| formula | symmetry | system | method | result |
|---|---|---|---|---|
| Sr2Mg4Au3In | #115 | - | r2SCAN meta-GGA | bulk modulus B0 50 GPa |
| NbPt2Al | #123 | - | HSE06 hybrid DFT | calculated bandgap energy 0.00 eV |
| AlB2N2P | I-4m2 | - | DFT (PBEsol) | electron effective mass 0.33 m0 |
| La3NiRu | #59 | - | r2SCAN meta-GGA | magnetization M 0.11 μB/atom |
| Ga6P2As3Sb | #115 | (001) plane strained biaxially by +1% | SevenNet-0 (machine-learned potential) | strain energy per atom 1.235 meV atom⁻¹; direction-averaged in-plane stress σip (positive for tension) 0.835 GPa |
| In4NAs2Bi | Cm | - | r2SCAN meta-GGA | electronic DOS in a window of about ±0.4 eV centered on the Fermi energy 0.162 states/eV per atom |
| Ge3Si | P21/m | -1% biaxial strain in the (001) plane | LDA+SOC | calculated bandgap energy 0.00 eV |
| magnesium tantalate (MgTa2O6) | #31 | - | r2SCAN meta-GGA | maximum Pockels coefficient r_max 16.1 pm/V; maximum electro-optic figure of merit n³r 157 pm/V; highest n³r normalized by the relative permittivity in the field direction 5.57 pm/V |